When the (30-32) surface of Rh2Si [P-62m] is calculated with r²SCAN, the work function is 4.6 eV.
When Mg2Ni2Sn [C2/c] is calculated with r²SCAN, the mean Bader charge (Mg) is 1.57 e, the mean Bader charge (Ni) is -1.22 e and the mean Bader charge (Sn) is -0.71 e.
When Ca$_{4}$Ta$_{2}$O$_{9}$ [P2$_{1}$/c, monoclinic] is calculated with r²SCAN, the highest phonon frequency is 817 cm-1, the highest longitudinal phonon frequency at gamma is 817 cm-1, the mean phonon frequency is 336 cm-1, the Debye temperature of the mean phonon frequency is 645 K, the widest phonon gap is 55 cm-1 and the zero point energy is 62.5 meV/atom.
When AgCuAl$_{2}$Te$_{4}$ [I$\bar{4}$2m, tetragonal] is calculated with r²SCAN+rVV10, the shear modulus is 21.0 GPa, the Young's modulus is 55.9 GPa, the Poisson ratio is 0.33, the density is 5.35 g/cm³, the hydrostatic bulk modulus is 55.1 GPa and the universal anisotropy index is 0.72.
We ran r²SCAN on Ca$_{5}$In$_{2}$Sb [I4/mcm, tetragonal] and found that its plasma frequency is 1.74 eV, its rms Fermi velocity is 2.36 ×10⁵ m/s, its resistivity times mean free path is 42.1 ×10⁻¹⁶ Ω m², its lowest plasma frequency is 1.59 eV, its highest plasma frequency is 1.99 eV and its resistivity times mean free path along best axis is 37.0 ×10⁻¹⁶ Ω m².
We ran r²SCAN+rVV10 on La4Te3 [I-43d] and found that its field gradient Vzz (La) is -2.49 ×10²¹ V/m², its field gradient's asymmetry (La) is 0.00, its quadrupole coupling size (La) is 12.4 MHz, its highest NQR line (La) is 2.66 MHz, its field gradient Vzz (Te) is 7.01 ×10²¹ V/m² and its field gradient's asymmetry (Te) is 0.00.
When Sc$_{3}$TeSe$_{2}$ [Immm, orthorhombic] is calculated with r²SCAN, the elastic constant (C44) is 24.2 GPa, the elastic constant (C55) is 79.0 GPa and the elastic constant (C66) is 23.3 GPa.
When Ca$_{2}$PbGeTe$_{4}$ [Cm, monoclinic] is calculated with r²SCAN+rVV10, the volume is 32 Å³/atom.
We ran r²SCAN+rVV10 on Sm$_{2}$SiCl$_{2}$ [P$\bar{3}$m1, trigonal] and found that its volume is 27 Å³/atom.
We ran r²SCAN+rVV10 with HSE06 band edges on Nb on Mo's site in MoSeS [P-6m2] (site 1a at 0 0 0, in the growth that favours it most) (remark: further charges may be stable) and found that its formation energy with Fermi level at valence band top (charge 0) is 0.06 eV and its formation energy with Fermi level at valence band top (charge -1) is 0.14 eV.
We ran GW (G0W0@r²SCAN) on ordered Mg$_{0.5}$Cd$_{0.5}$Te [P$\bar{4}$m2, tetragonal] and found that its calculated band gap is 2.9 eV.
We ran HSE on ordered In$_{0.4}$Ga$_{0.6}$As$_{0.6}$Sb$_{0.4}$ [R3m, rhombohedral] and found that its calculated band gap is 0.0 eV.